{"formula": "monoclinic AuBi₃", "sg": "P2₁/m, No. 11", "xc": "r2SCAN+rVV10", "single-layer thickness (outermost atoms, center to center) [Å]": 4.00, "repeat distance per layer in the bulk [Å]": 5.85, "minimum interatomic separation between neighbouring layers [Å]": 3.42}
{"formula": "orthorhombic Sr₅Ag₂N", "sg": "Fmmm, No. 69", "xc": "r2SCAN+rVV10", "single-layer thickness (outermost atoms, center to center) [Å]": 3.68, "repeat distance per layer in the bulk [Å]": 6.78, "minimum interatomic separation between neighbouring layers [Å]": 4.11}
{"formula": "triclinic C₆H₆CoNO₃P", "sg": "P-1, No. 2", "xc": "r2SCAN+rVV10", "single-layer thickness (outermost atoms, center to center) [Å]": 8.52, "repeat distance per layer in the bulk [Å]": 8.31, "minimum interatomic separation between neighbouring layers [Å]": 2.16}
{"formula": "trigonal La₆Co₂Pd", "sg": "P-31m, No. 162", "xc": "r2SCAN+rVV10", "single-layer thickness (outermost atoms, center to center) [Å]": 2.86, "single-layer strain on separation from the parent crystal [%]": 2.5, "repeat distance per layer in the bulk [Å]": 6.69, "minimum interatomic separation between neighbouring layers [Å]": 4.17}
{"formula": "rhombohedral SiP₂Se₆", "sg": "R3, No. 146", "xc": "r2SCAN+rVV10", "single-layer thickness (outermost atoms, center to center) [Å]": 3.27, "single-layer strain on separation from the parent crystal [%]": 0.2, "repeat distance per layer in the bulk [Å]": 6.59, "minimum interatomic separation between neighbouring layers [Å]": 3.83}
{"formula": "monoclinic Fe₂Nb₅VSe₂₀", "sg": "Pm, No. 6", "xc": "r2SCAN+rVV10", "single-layer thickness (outermost atoms, center to center) [Å]": 7.72, "repeat distance per layer in the bulk [Å]": 8.31, "minimum interatomic separation between neighbouring layers [Å]": 3.13}
{"formula": "rhombohedral InBr₃", "sg": "R-3, No. 148", "xc": "r2SCAN+rVV10", "single-layer thickness (outermost atoms, center to center) [Å]": 3.11, "single-layer strain on separation from the parent crystal [%]": 0.2, "repeat distance per layer in the bulk [Å]": 6.30, "minimum interatomic separation between neighbouring layers [Å]": 3.89}
{"formula": "trigonal BaSrAs", "sg": "P3m1, No. 156", "xc": "r2SCAN+rVV10", "single-layer thickness (outermost atoms, center to center) [Å]": 3.35, "single-layer strain on separation from the parent crystal [%]": 0.0, "repeat distance per layer in the bulk [Å]": 7.86, "minimum interatomic separation between neighbouring layers [Å]": 5.25}
{"formula": "rhombohedral Hf₂CBi₂", "sg": "R-3m, No. 166", "xc": "r2SCAN+rVV10", "single-layer thickness (outermost atoms, center to center) [Å]": 7.36, "single-layer strain on separation from the parent crystal [%]": 0.0, "repeat distance per layer in the bulk [Å]": 11.16, "minimum interatomic separation between neighbouring layers [Å]": 4.26}
{"formula": "monoclinic MnSbSe₄", "sg": "P2/m, No. 10", "xc": "r2SCAN+rVV10", "single-layer thickness (outermost atoms, center to center) [Å]": 3.08, "repeat distance per layer in the bulk [Å]": 5.90, "minimum interatomic separation between neighbouring layers [Å]": 3.51}
{"formula": "orthorhombic MnOSe", "sg": "Pnma, No. 62", "xc": "r2SCAN+rVV10", "single-layer thickness (outermost atoms, center to center) [Å]": 2.93, "single-layer strain on separation from the parent crystal [%]": -0.2, "repeat distance per layer in the bulk [Å]": 5.39, "minimum interatomic separation between neighbouring layers [Å]": 3.40}